First-principles data

compound; space group; case; theory; result; measured
Cu1 Gd1 Zn2; Cmcm; -; r²SCAN+rVV10; heat of formation -0.32 eV atom⁻¹; -
TaTiMo2P4; Pmm2; -; r²SCAN+SOC; density of states within about 0.2 eV of the Fermi energy 0.332 states/eV per atom; -
Mo1 Nb5; Cmmm; -; PET-OMat-S (machine-learned potential); heat of formation -0.03 eV atom⁻¹; -
SnSb2Te4; R-3m; -; HSE06 with spin–orbit coupling; "intrinsic a-axis thermopower at 300 K -7 μV K⁻¹; intrinsic a-axis thermopower at 600 K 45 μV K⁻¹; intrinsic a-axis thermopower at 900 K 49 μV K⁻¹; thermopower S (undoped, c direction, 300 K) 184 μV K⁻¹; thermopower S (undoped, c direction, 600 K) 348 μV K⁻¹; thermopower S (undoped, c direction, 900 K) 278 μV K⁻¹"; -
Ag1 Ca1 F8 Zn2; I-4m2; -; r²SCAN; valence-band hole effective mass within the ab plane 7.7 m₀; -
Bi4 Cs1 Te6; C2/m; +1% (100) biaxial strain; HSEsol; "calculated minimum vertical band gap 0.800 eV; hole effective mass mh* harmonically averaged over directions 0.256 m₀"; unstrained Bi4 Cs1 Te6 (C2/m): band gap 0.1 eV (approximate value)
In1 Nb1 O4; C2/m; -; r²SCAN; "softest optical mode frequency at q = 0 (negative if unstable) 79.08 1/cm; relative permittivity εr (electronic contribution, averaged over directions) 4.162; orientationally averaged refractive index in the long-wavelength limit 2.040"; -
Co1 Ir5 Rh4; P4/mmm; recoil-free γ-ray resonance absorption by iridium-193; r²SCAN; ⟨δ⟩ relative to Ir metal 0.48 mm/s; -
O12 Re3 Yb1; P6_3/m; -; r²SCAN; "Re–O nearest-neighbor distance 1.70 Å; Yb–O nearest-neighbor distance 2.31 Å"; -
N2 S1 Th2; P-3m1; conduction-band electrons; r²SCAN with spin–orbit coupling; "Seebeck coefficient (1e+18 cm⁻³ doping, 300 K) -449 μV K⁻¹; Seebeck coefficient (1e+19 cm⁻³ doping, 300 K) -256 μV K⁻¹; Seebeck coefficient (1e+20 cm⁻³ doping, 300 K) -96 μV K⁻¹; Seebeck coefficient (1e+21 cm⁻³ doping, 300 K) -44 μV K⁻¹"; -
SrIrGaAl3; Pmma; -; r²SCAN; "real part of the dielectric function at 633 nm 17; imaginary permittivity ε″ at 633 nm 23"; -
Nb7 Ni3 O20; Amm2; -; r²SCAN; "crystallographic density Dx 5.59 g/cc; E_hull (compound itself excluded from the hull) 35 meV/atom; cohesive energy Ec 6.41 eV atom⁻¹"; -